KPdH₄ [#123] by r2SCAN meta-GGA → total magnetization per formula unit 0.00 μ_B